| Formula | Space group | Functional | Result |
|---|---|---|---|
| CaSc2S4 | Pnma | r2SCAN | maximum phonon frequency 418 1/cm; zone-center wavenumber ν$_{LO}$ of the highest longitudinal mode 418 1/cm; phonon band center 216 1/cm; equivalent Debye temperature for the first phonon frequency moment 414 K; widest phononic band gap 0 1/cm; zero-point energy correction 40.2 meV per atom |
| iron cobalt rhodium phosphide Fe$_2$CoRhP$_2$ | Pmc2$_1$ | r2SCAN | shortest Fe–P distance 2.15 Å; shortest Co–P distance 2.19 Å; shortest Rh–P distance 2.32 Å |